[DFT (r2SCAN)] HfPt3Si4Y2 in P-4m2, #115: convex hull distance ΔE_hull = 81 meV per atom, atomisation energy per atom = 6.11 eV per atom, DOS at the Fermi level = 0.32 per eV per atom, bare Sommerfeld coefficient = 7.6 mJ/(mol K²), ρ = 9.70 g cm⁻³, spin-orbit-corrected formation energy per atom = -1.078 eV per atom
[r²SCAN+rVV10] GeSe2Y4 in Cmcm, #63: convex hull distance ΔE_hull = 90 meV per atom, atomisation energy per atom = 5.32 eV per atom, DOS at the Fermi level = 0.50 per eV per atom, bare Sommerfeld coefficient = 8.26 mJ/(mol K²), ρ = 5.47 g cm⁻³
[DFT (r2SCAN)] Ga2Sc2Te in R-3m, #166: convex hull distance ΔE_hull = 3 meV per atom, atomisation energy per atom = 4.14 eV per atom, DOS at the Fermi level = 0.16 per eV per atom, bare Sommerfeld coefficient = 1.90 mJ/(mol K²), ρ = 5.55 g cm⁻³, spin-orbit-corrected formation energy per atom = -0.932 eV per atom
[DFT (r2SCAN)] AsCu5Pd6 in Immm, #71: convex hull distance ΔE_hull = 0.0 meV per atom, atomisation energy per atom = 4.12 eV per atom, DOS at the Fermi level = 0.29 per eV per atom, bare Sommerfeld coefficient = 8.2 mJ/(mol K²), ρ = 10.56 g cm⁻³
[DFT (r2SCAN)] Hf3NbRh2 in P4/mmm, #123: convex hull distance ΔE_hull = 26 meV per atom, atomisation energy per atom = 6.68 eV per atom, DOS at the Fermi level = 0.64 per eV per atom, bare Sommerfeld coefficient = 9.06 mJ/(mol K²), ρ = 12.8 g cm⁻³, spin-orbit-corrected formation energy per atom = -0.623 eV per atom
[DFT (r2SCAN)] AgRu4Y5 in P4/mmm, #123: convex hull distance ΔE_hull = 14 meV per atom, atomisation energy per atom = 5.21 eV per atom, DOS at the Fermi level = 0.47 per eV per atom, bare Sommerfeld coefficient = 11.2 mJ/(mol K²), ρ = 7.79 g cm⁻³
[DFT (r2SCAN)] Ge3Ir4SbSr2 in P-4m2, #115: convex hull distance ΔE_hull = 72 meV per atom, atomisation energy per atom = 5.25 eV per atom, DOS at the Fermi level = 0.45 per eV per atom, bare Sommerfeld coefficient = 10.6 mJ/(mol K²), ρ = 10.89 g cm⁻³, spin-orbit-corrected formation energy per atom = -0.602 eV per atom
[DFT (r2SCAN)] C2HfSc3Se2 in P3m1, #156: convex hull distance ΔE_hull = 58 meV per atom, atomisation energy per atom = 6.22 eV per atom, DOS at the Fermi level = 0.29 per eV per atom, bare Sommerfeld coefficient = 5.60 mJ/(mol K²), ρ = 6.34 g cm⁻³, spin-orbit-corrected formation energy per atom = -1.373 eV per atom
[DFT (r2SCAN)] Al2CuRh in Cmme, #67: convex hull distance ΔE_hull = 0.0 meV per atom, atomisation energy per atom = 4.88 eV per atom, DOS at the Fermi level = 0.08 per eV per atom, bare Sommerfeld coefficient = 0.76 mJ/(mol K²), ρ = 6.95 g cm⁻³
[DFT (r2SCAN)] Cu4LaMg8 in I4/mmm, #139: convex hull distance ΔE_hull = 35 meV per atom, atomisation energy per atom = 2.64 eV per atom, DOS at the Fermi level = 0.55 per eV per atom, bare Sommerfeld coefficient = 16.9 mJ/(mol K²), ρ = 3.96 g cm⁻³
[DFT (r2SCAN)] AlAuCaIn in Cmc21, #36: convex hull distance ΔE_hull = 44 meV per atom, atomisation energy per atom = 3.49 eV per atom, DOS at the Fermi level = 0.28 per eV per atom, bare Sommerfeld coefficient = 2.60 mJ/(mol K²), ρ = 7.25 g cm⁻³, spin-orbit-corrected formation energy per atom = -0.638 eV per atom
[DFT (r2SCAN)] AlCo3 in Pmmn, #59: convex hull distance ΔE_hull = 132 meV per atom, atomisation energy per atom = 4.58 eV per atom, DOS at the Fermi level = 0.60 per eV per atom, bare Sommerfeld coefficient = 5.64 mJ/(mol K²), ρ = 7.49 g cm⁻³
[DFT (r2SCAN)] Cu4InMn2Sn in R-3m, #166: convex hull distance ΔE_hull = 43 meV per atom, atomisation energy per atom = 3.49 eV per atom, DOS at the Fermi level = 0.25 per eV per atom, bare Sommerfeld coefficient = 4.80 mJ/(mol K²), ρ = 8.40 g cm⁻³, spin-orbit-corrected formation energy per atom = -0.033 eV per atom
[DFT (r2SCAN)] Ba4GePd3 in Pmm2, #25: convex hull distance ΔE_hull = 53 meV per atom, atomisation energy per atom = 3.63 eV per atom, DOS at the Fermi level = 0.52 per eV per atom, bare Sommerfeld coefficient = 9.84 mJ/(mol K²), ρ = 6.15 g cm⁻³
[DFT (r2SCAN)] La3Au7Ge4 in C2/m: convex hull distance ΔE_hull = 30 meV per atom, atomisation energy per atom = 4.32 eV per atom, DOS at the Fermi level = 0.35 per eV per atom, bare Sommerfeld coefficient = 11.8 mJ/(mol K²), ρ = 11.79 g cm⁻³, spin-orbit-corrected formation energy per atom = -0.673 eV per atom
[r²SCAN+rVV10] Sb3Te in R-3m, #166: convex hull distance ΔE_hull = 83 meV per atom, atomisation energy per atom = 2.69 eV per atom, DOS at the Fermi level = 0.58 per eV per atom, bare Sommerfeld coefficient = 5.44 mJ/(mol K²), ρ = 6.85 g cm⁻³, spin-orbit-corrected formation energy per atom = 0.029 eV per atom
[DFT (r2SCAN)] LuPoRh in F-43m, #216: convex hull distance ΔE_hull = 0.0 meV per atom, atomisation energy per atom = 4.93 eV per atom, DOS at the Fermi level = 0.05 per eV per atom, bare Sommerfeld coefficient = 0.36 mJ/(mol K²), ρ = 11.48 g cm⁻³, spin-orbit-corrected formation energy per atom = -0.856 eV per atom
[DFT (r2SCAN)] MnIrPt6 in C2/m: convex hull distance ΔE_hull = 80 meV per atom, atomisation energy per atom = 5.74 eV per atom, DOS at the Fermi level = 1.05 per eV per atom, bare Sommerfeld coefficient = 19.84 mJ/(mol K²), ρ = 19.62 g cm⁻³, spin-orbit-corrected formation energy per atom = -0.182 eV per atom
[DFT (r2SCAN)] Pt2S6Ta9 in P-62m, #189: convex hull distance ΔE_hull = 57 meV per atom, atomisation energy per atom = 6.78 eV per atom, DOS at the Fermi level = 0.35 per eV per atom, bare Sommerfeld coefficient = 14.1 mJ/(mol K²), ρ = 11.51 g cm⁻³, spin-orbit-corrected formation energy per atom = -0.863 eV per atom
[DFT (r2SCAN)] SrCuP in P63/mmc: convex hull distance ΔE_hull = 0.0 meV per atom, atomisation energy per atom = 3.98 eV per atom, DOS at the Fermi level = 0.05 per eV per atom, bare Sommerfeld coefficient = 0.33 mJ/(mol K²), ρ = 4.87 g cm⁻³
[DFT (r2SCAN)] AlCo2La2Mg3 in Cm, #8: convex hull distance ΔE_hull = 122 meV per atom, atomisation energy per atom = 3.36 eV per atom, DOS at the Fermi level = 0.63 per eV per atom, bare Sommerfeld coefficient = 11.84 mJ/(mol K²), ρ = 4.85 g cm⁻³
[DFT (r2SCAN)] Ir4P3Zr2 in P-62m, #189: convex hull distance ΔE_hull = 0.0 meV per atom, atomisation energy per atom = 6.61 eV per atom, DOS at the Fermi level = 0.18 per eV per atom, bare Sommerfeld coefficient = 3.78 mJ/(mol K²), ρ = 12.68 g cm⁻³, spin-orbit-corrected formation energy per atom = -1.026 eV per atom
[DFT (r2SCAN)] SbTi4 in Imma, #74: convex hull distance ΔE_hull = 68 meV per atom, atomisation energy per atom = 4.54 eV per atom, DOS at the Fermi level = 0.75 per eV per atom, bare Sommerfeld coefficient = 8.85 mJ/(mol K²), ρ = 5.95 g cm⁻³, spin-orbit-corrected formation energy per atom = -0.285 eV per atom
[DFT (r2SCAN)] GeNi2S3 in Cc, #9: convex hull distance ΔE_hull = 106 meV per atom, atomisation energy per atom = 4.02 eV per atom, DOS at the Fermi level = 0.62 per eV per atom, bare Sommerfeld coefficient = 8.70 mJ/(mol K²), ρ = 4.64 g cm⁻³
[DFT (r2SCAN)] Pt12Si7Y2 in P-3, #147: convex hull distance ΔE_hull = 10 meV per atom, atomisation energy per atom = 6.15 eV per atom, DOS at the Fermi level = 0.23 per eV per atom, bare Sommerfeld coefficient = 11.3 mJ/(mol K²), ρ = 13.57 g cm⁻³, spin-orbit-corrected formation energy per atom = -0.922 eV per atom
[DFT (r2SCAN)] MgRu2Sn in P4/mmm, #123: convex hull distance ΔE_hull = 80 meV per atom, atomisation energy per atom = 4.47 eV per atom, DOS at the Fermi level = 0.91 per eV per atom, bare Sommerfeld coefficient = 8.60 mJ/(mol K²), ρ = 9.19 g cm⁻³, spin-orbit-corrected formation energy per atom = -0.080 eV per atom
[DFT (r2SCAN)] AuLaPd2 in R-3m, #166: convex hull distance ΔE_hull = 86 meV per atom, atomisation energy per atom = 4.62 eV per atom, DOS at the Fermi level = 0.39 per eV per atom, bare Sommerfeld coefficient = 3.64 mJ/(mol K²), ρ = 10.71 g cm⁻³, spin-orbit-corrected formation energy per atom = -0.735 eV per atom
[DFT (r2SCAN)] Ga2GePdSr in Cmcm, #63: convex hull distance ΔE_hull = 0.0 meV per atom, atomisation energy per atom = 3.76 eV per atom, DOS at the Fermi level = 0.29 per eV per atom, bare Sommerfeld coefficient = 3.40 mJ/(mol K²), ρ = 6.69 g cm⁻³
[DFT (r2SCAN)] Ba2InMg4Zn3 in P-4m2, #115: convex hull distance ΔE_hull = 92 meV per atom, atomisation energy per atom = 1.93 eV per atom, DOS at the Fermi level = 0.53 per eV per atom, bare Sommerfeld coefficient = 12.5 mJ/(mol K²), ρ = 4.16 g cm⁻³
[DFT (r2SCAN)] Ni2P2Tb in I4/mmm, #139: convex hull distance ΔE_hull = 0.0 meV per atom, DOS at the Fermi level = 0.31 per eV per atom, bare Sommerfeld coefficient = 3.65 mJ/(mol K²), ρ = 8.05 g cm⁻³
[DFT (r2SCAN)] Cr2HfS6Tl3 in C2/m, #12: convex hull distance ΔE_hull = 12 meV per atom, atomisation energy per atom = 4.13 eV per atom, DOS at the Fermi level = 0.19 per eV per atom, bare Sommerfeld coefficient = 5.3 mJ/(mol K²), ρ = 6.85 g cm⁻³, spin-orbit-corrected formation energy per atom = -0.998 eV per atom
[DFT (r2SCAN)] Ag5Ga in C2/m, #12: convex hull distance ΔE_hull = 15 meV per atom, atomisation energy per atom = 2.86 eV per atom, DOS at the Fermi level = 0.28 per eV per atom, bare Sommerfeld coefficient = 4.02 mJ/(mol K²), ρ = 9.88 g cm⁻³